{"formula": "tetragonal MoSi2 (001) on top of orthorhombic Ni2Si (100)", "xc": "r²SCAN+rVV10", "work of interfacial separation [J/m²]": 4.28, "closest atomic contact across the interface [Å]": 2.19, "contact potential difference [eV]": 0.02}
{"formula": "trigonal Zr10Ga6C", "sg": "#162", "case": "neutral B interstitial, relative to the pure elements, supercell of 34 atoms", "xc": "r²SCAN+SOC", "remark": "doubtful: it includes the strain energy of another functional's geometry", "defect formation energy [eV]": -1.11}
{"formula": "MgCd2ZnO4", "sg": "Imma", "case": "F on O's site, site 8h at 0 0.02 0.26, in the growth that favours it most", "xc": "r²SCAN with HSE06 band edges", "remark": "further charges may be stable", "ΔE_f(q = +1) with the Fermi energy at the VBM [eV]": -1.55, "ΔE_f(q = 0) with the Fermi energy at the VBM [eV]": 0.36}
{"formula": "Sc11Pd4Ga9", "sg": "Cmmm", "xc": "r²SCAN", "V/N [Å³/atom]": 18.4}
{"formula": "monoclinic LaPt2Al3", "sg": "#12", "xc": "r²SCAN", "5d-projected electron count per La site in the occupied bands": 2.1, "lanthanum 5d band centre (filled states only, Fermi level at zero) [eV]": -2.63, "4f-projected electron count per La site in the occupied bands": 0.2, "lanthanum 4f band centre (filled states only, Fermi level at zero) [eV]": -2.06, "5d-projected electron count per Pt site in the occupied bands": 9.0, "platinum 5d band centre (filled states only, Fermi level at zero) [eV]": -3.99}
{"formula": "monoclinic Ag2CdSiSe3S", "sg": "#8", "case": "substitutional P impurity at the S site", "xc": "r²SCAN+rVV10, against HSE06's band edges", "acceptor level above the VBM [eV]": 0.81, "depth of the defect's deepest level from the nearer band edge [eV]": 0.70}
{"formula": "trigonal ordered Si0.5Sn0.5", "sg": "#156", "xc": "r²SCAN", "m_e* [m₀]": 0.14}
{"formula": "tetragonal HfPd5Al", "sg": "#123", "xc": "optB88-vdW", "bulk modulus B [GPa]": 157}
{"formula": "orthorhombic ZrPtSi", "sg": "#62", "xc": "HSE06+SOC", "intrinsic a-axis thermopower at 300 K [μV K⁻¹]": 24, "intrinsic a-axis thermopower at 600 K [μV K⁻¹]": 54, "intrinsic a-axis thermopower at 900 K [μV K⁻¹]": 50, "b-axis Seebeck coefficient α_b (undoped, T = 300 K) [μV K⁻¹]": -26, "b-axis Seebeck coefficient α_b (undoped, T = 600 K) [μV K⁻¹]": -36, "b-axis Seebeck coefficient α_b (undoped, T = 900 K) [μV K⁻¹]": -36}
{"formula": "monoclinic C6H12N2S2", "sg": "#14", "xc": "r²SCAN+rVV10", "magnitude of C_Q(S) [MHz]": 41.9, "position of the highest-frequency peak in the sulfur NQR spectrum [MHz]": 22.3}
{"formula": "monoclinic hafnia", "sg": "#14", "case": "defect pair of a substitutional F impurity at the O site and a substitutional Nb impurity at the Hf site", "xc": "HSE", "net spin moment at charge +2 [μ_B]": 0, "net spin moment at charge +1 [μ_B]": 1, "net spin moment at charge 0 [μ_B]": 2}
{"formula": "Pr2SiO4(CN2)", "sg": "P-1", "case": "at 300 K", "xc": "r²SCAN", "upper cut-off frequency enclosing 50% of the integrated spectral thermal conductivity κ(ω) [cm^-1]": 54, "upper cut-off frequency enclosing 90% of the integrated spectral thermal conductivity κ(ω) [cm^-1]": 214}
{"formula": "rhombohedral Ba7Zr(BO3)6", "sg": "#148", "case": "substitutional La impurity at the Ba site, Wyckoff site 3a, x = 0, y = 0, z = 0", "xc": "r²SCAN with HSE06 band edges", "remark": "further charges may be stable", "zero-phonon line (ZPL) for hole capture at q = 0 [eV]": 4.36, "Franck-Condon shift d_FC for capture of a hole by a center of charge 0 [eV]": 1.14, "mean energy of the phonons coupled to hole capture by a centre of charge 0 [meV]": 81, "lower-bound Huang-Rhys factor for capture of a hole by the defect with charge 0": 14.0, "classical energy barrier for hole capture by multiphonon emission at charge 0 [eV]": 2.27, "photoluminescence peak energy for radiative recombination of a valence-band hole with the defect in charge state 0 [eV]": 3.21}
{"formula": "orthorhombic Ba2Au6GaGe", "sg": "#71", "xc": "r²SCAN", "g(E_F) [per eV per atom]": 0.29}
{"formula": "non-crystalline Co75B25", "xc": "r²SCAN", "remark": "a learned potential made the glass; this method failed its lab check", "phonon thermal conductivity at 300 K [W m-1 K-1]": 0.94}
{"formula": "CoRu", "sg": "Pmma", "case": "dilute Ca solute", "xc": "r²SCAN", "remark": "it replaces Ru; with a chemical potential of 0.0 eV for the replaced atom", "enthalpy of solution from the pure element [eV]": 1.92}
{"formula": "monoclinic MgZnGeO4", "sg": "#8", "xc": "MACE-MPA-0+D3(BJ) (machine-learned potential)", "enthalpy of formation [eV atom⁻¹]": -2.03}
{"formula": "cubic Bi12SnO20", "sg": "#197", "case": "substitutional Al impurity at the Sn site, under the most favorable growth conditions for the defect", "xc": "r²SCAN with HSE06 band edges", "remark": "further charges may be stable", "ΔE_f(q = -1) with the Fermi energy at the VBM [eV]": 1.52}
{"formula": "triclinic C32H22F10N2O6", "sg": "#2", "xc": "r²SCAN+rVV10", "mean Bader effective charge Q_B of C [e]": 0.42, "mean Bader effective charge Q_B of H [e]": 0.15, "mean Bader effective charge Q_B of O [e]": -1.23, "mean Bader effective charge Q_B of N [e]": -1.34, "mean Bader effective charge Q_B of F [e]": -0.67}
{"formula": "monoclinic ordered Hf0.2Zr0.8C", "sg": "#12", "case": "neutral C monovacancy (site 3 of 3), simulation box of 30 atoms", "xc": "GGA-PBEsol", "density of electronic states g(E) within roughly 0.4 eV on either side of the Fermi level [states/eV per atom]": 0.171}
{"formula": "tetragonal KNaNdTaO5", "sg": "#129", "case": "substitutional F impurity at the O site, 8j site at (0.02, 0.02, 0.67)", "xc": "r²SCAN with HSE06 band edges", "remark": "further charges may be stable", "number of unpaired electrons (q = +1)": 0.00, "number of unpaired electrons (q = 0)": 1}
{"formula": "Al0.67Hf0.17La0.16O0.76N0.55 glass", "xc": "r²SCAN+rVV10", "remark": "a learned potential made the glass", "average BEC of Al [e]": 2.66, "average BEC of Hf [e]": 4.38, "average BEC of La [e]": 4.13, "average BEC of N [e]": -2.65, "average BEC of O [e]": -2.27}
{"formula": "PdSi on Si(001), with segregated F", "xc": "r²SCAN with HSE06 band edges", "remark": "this method failed its lab check", "Φ_Bn [eV]": 0.63, "Φ_Bp [eV]": 0.49}
{"formula": "tetragonal Bi4TaO8Cl", "sg": "#123", "xc": "r²SCAN", "electron effective mass for density of states calculations [m₀]": 0.32, "effective density of states at the conduction band edge at 300 K [cm⁻³]": 4.5e+18, "energy distance from the lowest conduction band to the next [eV]": 0.60, "hole effective mass [m₀]": 1.8, "valence band DOS mass [m₀]": 2.7, "effective density of states in the valence band at 300 K [cm⁻³]": 1.1e+20}
{"formula": "triclinic Ba2Fe(BO3)2", "sg": "#2", "xc": "r²SCAN+U", "average on-site harmonic force constant for barium [N/m]": 117, "average on-site harmonic force constant for iron [N/m]": 141, "average on-site harmonic force constant for boron [N/m]": 586, "average on-site harmonic force constant for oxygen [N/m]": 278}
{"formula": "rhombohedral zirconium disulfide", "sg": "#166", "case": "+0.5% (0001) biaxial strain", "xc": "PET-OMAD-S+D3(BJ) (machine-learned potential)", "energy relative to the unstrained structure [meV/atom]": 0.484, "average in-plane stress (σ_xx + σ_yy)/2 (tensile > 0) [GPa]": 0.754}
{"formula": "Ag3Hg2In3Te8", "sg": "P-4", "case": "holes", "xc": "r²SCAN+SOC", "remark": "The undoped crystal's own electrons and holes change the coefficient by 10 μV/K or more up to 10¹⁸ per cm³ at 300 K, up to 10¹⁹ at 600 K and up to 10¹⁹ at 900 K, and the second set's often at heavier doping and lower temperature too. Those values, of which some even have their sign reversed, hang on the gap, and on giving electrons and holes the same relaxation time. r2SCAN usually makes a gap too narrow. HSE06 gives these bands a gap of 0.48 eV", "highest power factor normalised by the relaxation time at 300 K [×10¹⁰ W/(m K² s)]": 4.9, "highest power factor normalised by the relaxation time at 600 K [×10¹⁰ W/(m K² s)]": 14, "highest power factor normalised by the relaxation time at 900 K [×10¹⁰ W/(m K² s)]": 23}
{"formula": "RbO3", "sg": "P21", "xc": "r²SCAN shifted to the HSE06 gap", "refractive index (589 nm, 49° from c)": 1.46, "refractive index at 589 nm for light polarized along b": 1.58, "refractive index n at 39° from [100] (λ = 589 nm)": 1.81}
{"formula": "wurtzite-stannite Cu2CdGeS4", "sg": "Pmn21", "case": "In on Cd's site, in the growth that favours it most", "xc": "r²SCAN with HSE06 band edges", "ΔE_f(q = +1) with the Fermi energy at the VBM [eV]": -0.36, "ΔE_f(q = 0) with the Fermi energy at the VBM [eV]": 1.21, "ΔE_f(q = -1) with the Fermi energy at the VBM [eV]": 2.89}
{"formula": "Cs3AmF8", "sg": "I4/mmm", "xc": "r²SCAN", "V/N [Å³/atom]": 21.9}
{"formula": "Hf5N4", "sg": "R-3m", "case": "Ta substituting for Hf (site 1 of 3), 1 in 20", "xc": "AM05", "remark": "doubtful: the average over energy may be far from the value at the Fermi level itself, and can even change the other way", "density of electronic states g(E) within roughly 0.4 eV on either side of the Fermi level [states/eV per atom]": 0.420}
{"formula": "tetragonal YbRu2P2", "sg": "#139", "xc": "r²SCAN", "shear modulus [GPa]": 99.7, "elastic modulus (E) [GPa]": 243, "Poisson's ratio": 0.22, "calculated density [g/cm3]": 9.33, "modulus of hydrostatic compression [GPa]": 137, "universal anisotropy factor A_U": 0.46}